Computed values

We ran r2SCAN on AlSiP (space group R3m, #160) and found that its mean static permittivity is 10.5, its mean polar phonon is 58 meV and its mean phonon is 39 meV.